We ran DFT-r2SCAN on α-FeSi<sub>2</sub> on a Cd<sub>2</sub>SeTe (001) substrate and found that its areal energy density of the interface is 1.85 J/m2. We ran DFT-r2SCAN on HfSi<sub>2</sub> on a Si (100) substrate, with Mo segregation and found that its areal energy density of the interface is 1.06 J/m2. We ran DFT-r2SCAN on ScNi<sub>2</sub> on a CdZnTe<sub>2</sub> (001) substrate and found that its areal energy density of the interface is 0.27 J/m2. When Re on a BP (001) substrate is calculated with DFT-r2SCAN, the areal energy density of the interface is 1.72 J/m2. When NbRh3 on ZnO(10-10) is calculated with DFT-r2SCAN, the areal energy density of the interface is 1.87 J/m2. We ran DFT-r2SCAN on IrSi on a Si (110) substrate and found that its areal energy density of the interface is 1.16 J/m2. When LaGe on a SiGe (100) substrate is calculated with DFT-r2SCAN, the areal energy density of the interface is 0.34 J/m2. We ran DFT-r2SCAN on LuSi on Si(111), with segregated Te and found that its areal energy density of the interface is 0.92 J/m2. When Hf2Ga on 4H-SiC(000-1) is calculated with DFT-r2SCAN, the areal energy density of the interface is 0.79 J/m2. We ran DFT-r2SCAN on Ca on an AlAs (110) substrate and found that its areal energy density of the interface is -2.01 J/m2. When ScSi on a Ge (111) substrate is calculated with DFT-r2SCAN, the areal energy density of the interface is 0.19 J/m2. When Ti<sub>2</sub>Ga on an InAlP<sub>2</sub> (110) substrate is calculated with DFT-r2SCAN, the areal energy density of the interface is 0.08 J/m2.